Computed values

Task: estimate the r²SCAN result for orthorhombic LiSc2O3 [#65].
Answer: volume of the conventional unit cell 244.1 Å³ and number of formula units Z 4

Task: estimate the r²SCAN result for rhombohedral PbMgS2 [#166].
Answer: volume of the conventional unit cell (hexagonal axes) 264.5 Å³ and number of formula units Z 3